{"formula": "hexagonal CsRbLa₂O₄", "sg": "P6̄m2, No. 187", "xc": "r²SCAN", "unit cell volume (8 atoms) [Å³]": 163.5}
{"formula": "monoclinic Cd₃SSe₂", "sg": "Cm, No. 8", "xc": "PET-MAD-S 1.6 (machine-learned potential)", "unit cell volume [Å³]": 331.6, "number of formula units Z": 2}
{"formula": "orthorhombic AgCuPtO₄", "sg": "Imma, No. 74", "xc": "r2SCAN+U", "unit cell volume [Å³]": 341.0, "number of atoms in the cell": 28}
{"formula": "monoclinic Fe₂Se₃O₁₂", "sg": "P2₁/c, No. 14", "xc": "LDA+U", "remark": "not the ground state", "volume of the conventional unit cell (Z = 4) [Å³]": 869.0, "volume per atom [Å³]": 12.78}
{"formula": "NdMn4Al8", "sg": "I4/mmm", "xc": "GGA-PBE", "volume of the unit cell (Z = 2) [Å³]": 403.3}
{"formula": "monoclinic LiZr₂Te₄", "sg": "C2/m, No. 12", "xc": "r2SCAN+rVV10", "cell volume (Z = 2) [Å³]": 386.8}
{"formula": "monoclinic Li₈Mn₃Hf₄O₁₅", "sg": "Cm, No. 8", "xc": "r2SCAN+U", "unit cell volume [Å³]": 643.8, "number of formula units Z": 2, "volume per atom [Å³]": 10.73}
{"formula": "Ti5NbO12", "sg": "C2/m", "xc": "r²SCAN", "unit cell volume [Å³]": 384.1, "number of formula units Z": 2}
{"formula": "tetragonal Ce₂CuAs₄", "sg": "I4̄m2, No. 119", "xc": "GGA-PBE", "volume of the conventional unit cell [Å³]": 300.6, "number of atoms in the cell": 14, "volume per atom [Å³]": 21.47}
{"formula": "tetragonal NaAgO", "sg": "I4/mmm, No. 139", "xc": "r²SCAN", "cell volume V (24 atoms) [Å³]": 408.7}
{"formula": "triclinic TaNbMoSe₆", "sg": "P1, No. 1", "xc": "r2SCAN+rVV10", "unit cell volume [Å³]": 193.9, "number of atoms in the cell": 9}
{"formula": "trigonal Zn₃S₂Se", "sg": "P3m1, No. 156", "xc": "MACE-MPA-0 (machine-learned potential)", "unit cell volume [Å³]": 256.2, "number of formula units Z": 2}